Simulation summary

* InHf4C3 in P6_3/mmc, hexagonal: r²SCAN ħω_p 3.30 eV, square root of the mean-square Fermi velocity 5.92 ×10⁵ m/s, figure of merit ρ0λ 27.3 ×10⁻¹⁶ Ω m², minimum unscreened plasma frequency 1.72 eV, maximum plasma energy ħω_p 3.85 eV, resistivity scaling figure of merit ρλ for the best axis 20.4 ×10⁻¹⁶ Ω m²
* NaMn3Br8 in C2/m: r2SCAN+U+rVV10 ħω_p 1.07 eV, square root of the mean-square Fermi velocity 1.53 ×10⁵ m/s, figure of merit ρ0λ 70.7 ×10⁻¹⁶ Ω m², minimum unscreened plasma frequency 0.38 eV, maximum plasma energy ħω_p 1.38 eV, resistivity scaling figure of merit ρλ for the best axis 46.7 ×10⁻¹⁶ Ω m²